First-principles data

compound; space group; case; theory; result
Zr5VRu4 intermetallic; P4/mmm; -; r²SCAN + SOC; "magnetic anisotropy constant 0.080 MJ/m³; magnetic anisotropy energy 0.088 meV per magnetic atom"
β-KCeF4; -; -; r²SCAN+U; magnetic moment 0.17 μB/atom
ZrSiO4; I41/amd; (100) surface, ending in O over ZrSiO2, from the bulk band edges; HSE06; surface ionization energy 8.97 eV
YAg8Ga4 intermetallic; I4/mmm; -; r2SCAN; "absorption of a small sphere in water (400 to 700 nm) 17 μm²/μm³; absorption of a small sphere in water (700 to 1350 nm) 3.6 μm²/μm³"
HfP2S6; P42/m; -; r2SCAN; "nearest neighbours (P–S) 2.01 Å; nearest neighbours (Hf–S) 2.58 Å"
tetragonal V8N(100)/α-Zn2SiO4(11-20) interface; -; -; r²SCAN+rVV10; "shortest distance across 1.93 Å; interface dipole -0.88 eV"
rubidium copper zirconium selenide Rb2Cu2ZrSe4; C2/m; -; r²SCAN+rVV10; "interband ε2 (3 eV) 3.6; interband ε2 (5 eV) 6.6"
Ba3Si6O12N2; P-3; conduction electrons; HSE06 + SOC; "Seebeck coefficient at 600 K (doping 1e+18 per cm³) -491 μV/K; Seebeck coefficient at 600 K (doping 1e+19 per cm³) -296 μV/K; Seebeck coefficient at 600 K (doping 1e+20 per cm³) -123 μV/K"